First-principles data

SevenNet-0 (machine-learned potential) gives HfNiBi [F-43m] (biaxial ε∥ = -3%, (110) plane) (remark: without LO-TO splitting) a highest Γ-point phonon frequency of 184 1/cm.

hybrid DFT (HSE06) predicts that Si3C [P-3m1] (+2% axial strain in the [11-20] direction) (remark: without LO-TO splitting) has a highest Γ-point phonon frequency of 775 1/cm.

r²SCAN+rVV10 predicts that BaTeF [C2/m] (remark: without LO-TO splitting) has a highest Γ-point phonon frequency of 230 1/cm.

PBEsol+U predicts that La2CuRuO6 [C2/m] (remark: without LO-TO splitting) has a highest Γ-point phonon frequency of 664 1/cm.

PET-OMAD-S (machine-learned potential) predicts that Y3Rh2Ag [P4/mmm] (biaxial ε∥ = +0.75%, (001) plane) (remark: without LO-TO splitting) has a highest Γ-point phonon frequency of 185 1/cm.

DFT (r2SCAN) predicts that ilmenite-type zinc metatitanate (remark: without LO-TO splitting) has a highest Γ-point phonon frequency of 704 1/cm.

DFT (PBEsol) gives Zr3Au2In [P4/mmm] (remark: without LO-TO splitting) a highest Γ-point phonon frequency of 188 1/cm.

PET-MAD-S 1.6+D3(BJ) (machine-learned potential) predicts that SrCu2Te2 [I4/mmm] (remark: without LO-TO splitting) has a highest Γ-point phonon frequency of 150 1/cm.

DFT (r2SCAN) gives KCo2Se2 [I4/mmm] (remark: without LO-TO splitting) a highest Γ-point phonon frequency of 241 1/cm.

PET-OMAD-S (machine-learned potential) gives Ti5Al2 [C2/m] (under 3 GPa) (remark: without LO-TO splitting) a highest Γ-point phonon frequency of 331 1/cm.

HSE06+D3 gives Ga2SiTe [I-42d] (remark: without LO-TO splitting) a highest Γ-point phonon frequency of 428 1/cm.

r²SCAN+D3(BJ) predicts that YHCl2 [P6_3/mmc] (remark: without LO-TO splitting) has a highest Γ-point phonon frequency of 1251 1/cm.

hybrid DFT (HSE06) predicts that HgMg4S5 [I-4m2] (remark: without LO-TO splitting) has a highest Γ-point phonon frequency of 405 1/cm.

hybrid DFT (HSE06) predicts that La3SnO [Pm-3m] (biaxially strained by +1.6% in the (001) plane, cell otherwise fixed) (remark: without LO-TO splitting) has a highest Γ-point phonon frequency of 338 1/cm.

rVV10 predicts that TlIn3H4Se4 [P1] (fixed TlIn3H4S4 cell) (remark: without LO-TO splitting) has a highest Γ-point phonon frequency of 4241 1/cm.

SevenNet-0 (machine-learned potential) predicts that CaP2O4 [I4/mmm] (remark: without LO-TO splitting) has a highest Γ-point phonon frequency of 1100 1/cm.